Calculated properties

formula & symmetry & method & result \\
\hline
Al6RhRuW4 & P-3m1, No. 164 & GGA-PBEsol & volume of the conventional unit cell (Z = 1) 170.5 Å³; volume per atom 14.21 Å³ \\
CaO3Zr & I4/mcm, No. 140 & SevenNet-l3i5+D3(BJ) (machine-learned potential) & unit cell volume 267.4 Å³; number of formula units Z 4 \\